DFT results

r2SCAN+rVV10 run on AlBaBrCl4 in C2/m finished: distance to the next valence band = 0.04 eV
r2SCAN+rVV10 shifted to the HSE06 gap run on Li2NpBr6 in P-31c finished: refractive index at long wavelengths = 1.90, electronic permittivity = 3.60, refractive index at 589 nm = 1.95, birefringence at long wavelengths = 0.040, birefringence at 589 nm = 0.046, Abbe number = 22
r2SCAN run on CuGe6Yb2 in Amm2 finished: mean Bader charge (Yb) = 1.41 e, mean Bader charge (Cu) = -0.36 e, mean Bader charge (Ge) = -0.41 e
r2SCAN run on KLiMo4Nd2O16 in C2/c finished: electrons per atom (filled shells, K 3p) = 6.0, band centre from the valence band top (filled shells, K 3p) = -10.41 eV, electrons per atom (filled shells, Nd 5d) = 1.1, band centre from the valence band top (filled shells, Nd 5d) = -3.02 eV, electrons per atom (filled shells, Mo 4d) = 3.4, band centre from the valence band top (filled shells, Mo 4d) = -3.82 eV
r2SCAN with HSE06 band edges run on Na2O9P2U in Pna2_1, vacancy on the Na sublattice, 4a (0.03, 0.02, 0) (remark: further charges may be stable) finished: unpaired electrons (charge 0) = 1, unpaired electrons (charge -1) = 0.00
r2SCAN run on Ir2O7Sc2 in Fd-3m finished: permittivity at 633 nm (ε1) = 4.7, permittivity at 633 nm (ε2) = 0.13
PBEsol run on Ni4VY in F-43m (remark: not the ground state) finished: volume = 13.3 Å³/atom
r2SCAN+rVV10 run on As2BaSb2Sr in Pm finished: volume = 30.4 Å³/atom
HSE06 run on half-Heusler HfRhSb, (110) surface plane, HfRhSb termination above HfRhSb, from the bulk band edges finished: surface ionization energy = 4.31 eV
r2SCAN run on LaGdAu2Ge2 in P3m1 finished: sizes of spin moments (with spin-orbit coupling, Gd) = 7.04 μB
r2SCAN+rVV10 with HSE06 band edges run on F-43m ZnSe(111)A on P4/mmm K2PdCl4(100) finished: valence offset (film less substrate) = 1.64 eV, conduction offset (film less substrate) = 0.930 eV
r2SCAN run on Al8SiO14 in Pmc21 finished: distance to the next valence band = 0.00 eV